Computed values

We ran r2SCAN+rVV10 on CaGeBi (Cmcm) and found that its ε_1 at 633 nm is -5.0 and its dielectric loss factor ε″ at 633 nm wavelength is 14.
When VMoCo₆ (P4/mmm) is calculated with r²SCAN, the ε_1 at 633 nm is -4.2 and the dielectric loss factor ε″ at 633 nm wavelength is 52.
When Y₂Pt₅Cu₅ (Pmmm) is calculated with r²SCAN, the ε_1 at 633 nm is -4.0 and the dielectric loss factor ε″ at 633 nm wavelength is 26.
We ran r²SCAN on Rh₂Ir₇Pt (P1̄) and found that its ε_1 at 633 nm is -26 and its dielectric loss factor ε″ at 633 nm wavelength is 36.
When Pd₉Bi₂Sb (P4/mmm) is calculated with r²SCAN, the ε_1 at 633 nm is -7.4 and the dielectric loss factor ε″ at 633 nm wavelength is 35.
We ran r2SCAN+rVV10 on CaAg3Te3 (R-3) and found that its ε_1 at 633 nm is 4.1 and its dielectric loss factor ε″ at 633 nm wavelength is 0.30.
When ScMg6Ag (P4/mmm) is calculated with r²SCAN, the ε_1 at 633 nm is -17 and the dielectric loss factor ε″ at 633 nm wavelength is 21.
We ran r²SCAN on Zr₂FeCu (P4/mmm) and found that its ε_1 at 633 nm is 0.42 and its dielectric loss factor ε″ at 633 nm wavelength is 18.
When Sr₂NiRuZn₆ (R3̄m) is calculated with r²SCAN, the ε_1 at 633 nm is 0.90 and the dielectric loss factor ε″ at 633 nm wavelength is 14.
We ran r²SCAN on LaPdPt₂Al₂ (P3̄m1) and found that its ε_1 at 633 nm is -5.3 and its dielectric loss factor ε″ at 633 nm wavelength is 20.
We ran r²SCAN on HfGeS (I4/mmm) and found that its ε_1 at 633 nm is 7.2 and its dielectric loss factor ε″ at 633 nm wavelength is 8.6.
We ran r²SCAN on Y₃Mg₄Cu₂ (C2/m) and found that its ε_1 at 633 nm is -8.1 and its dielectric loss factor ε″ at 633 nm wavelength is 16.
We ran r²SCAN on NbPdPt (Imm2) and found that its ε_1 at 633 nm is 5.4 and its dielectric loss factor ε″ at 633 nm wavelength is 23.
When Zr2ZnGe (P21/m) is calculated with r²SCAN, the ε_1 at 633 nm is 5.3 and the dielectric loss factor ε″ at 633 nm wavelength is 15.